{"compound": "Ti₂WB₂", "space_group": "P4/mbm, #127", "method": "HSE12s", "computed energy gap [eV]": 0.00}
{"compound": "BaNb₂Xe₅F₂₂", "space_group": "Fmmm, #69", "method": "HSE06 hybrid DFT", "computed energy gap [eV]": 4.71}